Formula & Symmetry & System & Theory & Remark & Result \\
\hline
KNaTaCl$_{6}$ & P$\bar{3}$1c, No. 163 & - & r2SCAN+rVV10 & - & magnetic moment 0.11 μB/atom \\
Eu2NiPdGa4 & Amm2 & 151Eu Mössbauer spectrum & r2SCAN & - & mean isomer shift against EuF3 -7.9 mm/s \\
Na3CePr2S6 & C2/m & - & r2SCAN+rVV10 shifted to the HSE06 gap & - & refractive index at 589 nm (perpendicular to the ab plane) 2.07; refractive index at 589 nm (along a) 2.19; refractive index at 589 nm (along b) 2.19 \\
non-crystalline 67.5ZrO$_{2}$-24.5Al$_{2}$O$_{3}$-7.9La$_{2}$O$_{3}$ (mol%) & - & - & r2SCAN+rVV10 & a learned potential made the glass & Cahill-Pohl minimum thermal conductivity at 300 K 1.1 W/(m K); Cahill-Pohl minimum thermal conductivity at high temperature 1.3 W/(m K); longitudinal speed of sound 6.08 km/s; transverse speed of sound 3.15 km/s \\
Hg$_{2}$Zn$_{3}$S$_{5}$ & R3m, No. 160 & +2% uniaxial strain along [11-20], other dimensions held & HSE06 & - & calculated band gap 1.52 eV \\
Mg$_{2}$Ni$_{12}$P$_{7}$ & P$\bar{3}$, No. 147 & - & r2SCAN & - & unscreened plasma energy of free electrons 2.94 eV; least unscreened plasma energy over polarisations 2.75 eV; lowest plasmon 20.11 eV; plasmonic quality −ε1/ε2 at 633 nm 0.09; sunlight absorbed by an opaque piece 43 %; daylight through a 10 nm film 30 % \\
ZrPd5 & C2/m & - & r2SCAN & - & electrons per atom (filled shells, Zr 4d) 2.7; band centre from the Fermi level (filled shells, Zr 4d) -3.17 eV; electrons per atom (filled shells, Pd 4d) 9.3; band centre from the Fermi level (filled shells, Pd 4d) -2.89 eV \\
α-As$_{2}$Se$_{3}$ & - & ruthenium interstitial, in the growth that favours it most & r2SCAN+rVV10 with HSE06 band edges & - & formation energy with Fermi level at valence band top (charge +4) 1.41 eV; formation energy with Fermi level at valence band top (charge +3) 1.06 eV; formation energy with Fermi level at valence band top (charge +2) 0.68 eV; formation energy with Fermi level at valence band top (charge +1) 1.54 eV; formation energy with Fermi level at valence band top (charge -1) 3.73 eV; formation energy with Fermi level at valence band top (charge -2) 5.03 eV \\
Bi4Al2S9 & P-3c1 & - & AMSET without the carriers' screening of phonons (r2SCAN's bands fitted to HSE06's, with spin-orbit coupling) & - & mobility of holes at 600 K by AMSET 13 cm²/(V s); peak power factor with holes at 600 K by AMSET 3.2 μW/(cm K²); Seebeck coefficient with 10¹⁹ holes per cm³ at 600 K by AMSET 314 μV/K; peak figure of merit with holes at 600 K for an assumed lattice 0.17; mobility of holes at 600 K by AMSET along the second-best axis 11 cm²/(V s); rate at which polar phonons scatter holes in the pure crystal at 600 K 193.8 per ps \\
PbSb2Te & R3m & - & r2SCAN+rVV10 & without spin-orbit coupling & calculated band gap 0.15 eV \\
PtSi(110) contact on Si$_{0.5}$Ge$_{0.5}$(111) with B at the Ge or Si site of the interface & - & 1.25×10¹⁴ per cm² & r2SCAN & the Fermi level reaches a band edge; an idealized interface; this method failed its lab check & shift of the electron barrier (doped less clean) 0.00 eV \\
HgSn$_{2}$ZnSe$_{4}$ & C2/m, No. 12 & - & SevenNet-l3i5 (machine-learned potential) & doubtful: it relaxed to a cell whose proportions differ from the given one's by over 8% & formation energy -0.33 eV/atom \\
SrTl$_{2}$O$_{2}$ & R$\bar{3}$m, No. 166 & 2D sheet, 3 layers & HSE06+D3 & - & surface electron affinity 2.78 eV \\
Ti$_{2}$Y$_{2}$O$_{7}$/Ge$_{7}$Sn insulator-semiconductor interface & - & - & r2SCAN & a learned potential made the glass; this method failed its lab check & insulator density 4.333 g/cm³; insulator's optical permittivity 4.188 \\
BaLu$_{2}$O$_{4}$ & Pnma, No. 62 & at 600 K & r2SCAN & - & frequency below which heat is carried (50%) 59 cm-1; frequency below which heat is carried (90%) 137 cm-1 \\
CrP$_{4}$ & C2/m, No. 12 & - & r2SCAN & - & elastic constant (C44) 78.5 GPa; elastic constant (C55) 127 GPa; elastic constant (C66) 80.9 GPa; elastic constant (C15) 16.2 GPa; elastic constant (C25) -43.6 GPa; elastic constant (C35) 11.2 GPa \\
BiTa$_{3}$O$_{9}$ & P2$_{1}$/m, No. 11 & - & GW (G0W0@r2SCAN) & - & calculated band gap 4.60 eV \\
CsPuSnI$_{6}$ & P312, No. 149 & - & r2SCAN+U & - & site moments (Pu) 4.93 μB \\
Mn6OF11 & C2 & - & HSE06 & - & sizes of the largest moments within atomic spheres (Mn) 4.28 μB \\
Ca$_{4}$PdAg & P4/mcc, No. 124 & - & r2SCAN & - & daylight through a 10 nm film 59 %; width of hyperbolic range 0.00 eV; mean interband ε2 from 800 to 2500 nm 28 \\
NaAgNpCl$_{6}$ & P$\bar{3}$1c, No. 163 & - & HSE06 & - & calculated band gap 3.08 eV \\
BaCu4As2 & R-3m & - & r2SCAN with spin–orbit coupling & The undoped crystal's own electrons and holes change the coefficient by 10 μV/K or more up to 10²¹ per cm³ at 300 K, up to 10²¹ at 600 K and up to 10²¹ at 900 K, and the second set's often at heavier doping and lower temperature too. Those values, of which some even have their sign reversed, hang on the overlap, and on giving electrons and holes the same relaxation time. r2SCAN can close a real gap & undoped Seebeck coefficient with scattering by density of states (300 K) -16 μV/K; undoped Seebeck coefficient with scattering by density of states (600 K) -12 μV/K; undoped Seebeck coefficient with scattering by density of states (900 K) -12 μV/K \\
CaV(PO$_{4}$)$_{2}$ & C2/m, No. 12 & - & r2SCAN+U & - & Neel temperature 1.8 K; mean field temperature 10 K; Curie Weiss temperature -8.4 K \\
Li8PuO6 & R-3 & - & r2SCAN & - & electron mass (in the ab plane) 12 m_e; electron mass (along c) 4.4 m_e \\